Calculations on Na2CdSnTe4 (I-4) with DFT (PBEsol) yield a lowest zone-center optical phonon frequency (negative if imaginary) of 21.28 1/cm.
Calculations on MnFe3 (Pm-3m) with PET-OMat-S (machine-learned potential) yield a lowest zone-center optical phonon frequency (negative if imaginary) of 185.5 1/cm.